Calculated properties

Bi₂ZrSnS₆ (P2₁/m, monoclinic) by r2SCAN+rVV10 => unit-cell volume (20 atoms) 472.0 Å³
In₃GaAs₂P₂ (Pmm2, orthorhombic) by DFT (r2SCAN) => unit-cell volume 204.7 Å³, number of atoms in the cell 8, volume per atom 25.58 Å³
BaPdTe (P-6m2, hexagonal) by PET-MAD-S 1.6 (machine-learned potential) => unit-cell volume 88.58 Å³, number of atoms in the cell 3
NbGeO₄ (Cmmm, orthorhombic) by BEEF-vdW => unit-cell volume 131.6 Å³, number of formula units Z 2